Simulation summary

Task: estimate the r2SCAN+rVV10 result for amorphous tantalum bismuth hafnium titanium oxide (Bi/(Ta+Bi+Hf+Ti) = 0.19, Hf/(Ta+Bi+Hf+Ti) = 0.18, Ti/(Ta+Bi+Hf+Ti) = 0.16) (remark: a learned potential made the glass).
Answer: phonon heat capacity C$_v$(500 K) in the harmonic approximation 0.350 J g⁻¹ K⁻¹ and phonon heat capacity C$_v$(600 K) in the harmonic approximation 0.362 J g⁻¹ K⁻¹

Q: What does r2SCAN meta-GGA give for ScZrW$_4$ [#216]?
A: The density of electronic states at ε$_F$ is 0.61 per eV per atom.

Q: What does r2SCAN+rVV10 with HSE06 band edges give for a Cu(111)/LaNbO$_4$(010) stack (remark: this method failed a lab check: a barrier's change between two metals on one substrate)?
A: The Schottky barrier height for electrons is 0.989 eV and the Schottky barrier height for holes is 4.27 eV.

Task: estimate the r2SCAN+U result for LiV$_4$O$_5$F$_7$ [#1].
Answer: cell volume per atom 11 Å³/atom

Task: estimate the r2SCAN meta-GGA result for Mg$_3$MoO$_6$ [#148].
Answer: mean atoms-in-molecules (AIM) charge on Mg 1.77 e, mean atoms-in-molecules (AIM) charge on Mo 2.92 e and mean atoms-in-molecules (AIM) charge on O -1.37 e

Task: estimate the r2SCAN meta-GGA result for TiCoGe [#189].
Answer: nearest-neighbour bond length d(Co–Ge) 2.42 Å and nearest-neighbour bond length d(Ti–Co) 2.56 Å

Task: estimate the r2SCAN meta-GGA result for Sc$_4$Co [#87].
Answer: d(log moment)/d(log volume) 0.70 and bulk modulus 62.3 GPa

Q: What does HSE06 hybrid DFT give for the complex formed by lithium in an interstitial position and yttrium substituting for hafnium in monoclinic HfO$_2$ (remark: the host may rearrange around Y_Hf(+1))?
A: The pair binding energy (isolated defects minus complex) for Fermi level at the host's own trapped hole's level is -0.03 eV.